At the PBEsol level, CdPb$_{5}$S$_{6}$ (P-3m1) shows an elastic constant C13 of 49.64 GPa, an elastic constant C33 of 90.56 GPa, an elastic constant C44 of 38.48 GPa, a Poisson's ratio (Hill average) of 0.310, a longitudinal speed of sound in a polycrystal of 3.647 km/s and a transverse speed of sound in a polycrystal of 1.912 km/s. Measurements on unstrained MoN (hexagonal, ordered, P63mc) find a band gap of 0 eV (a metal, no gap). At the HSE06 level, MoN (P6$_{3}$/mmc) (-2.4% (10-10) biaxial strain) shows a calculated band gap of 0.00 eV. At the r2SCAN level, Al$_{2}$LaCa (Amm2) shows a mean Bader basin volume (Ca) of 16.6 Å³, a mean Bader basin volume (La) of 28.9 Å³ and a mean Bader basin volume (Al) of 36.0 Å³. At the r²SCAN+rVV10 level, Bi$_{2}$CoY$_{6}$ (Imm2) shows a largest atomic moment of 1.48 μB, a magnetisation of 0.18 T, a size of the spin polarisation at Fermi level of 32 % and a lead of parallel spins over the best other order of -19 meV per magnetic atom.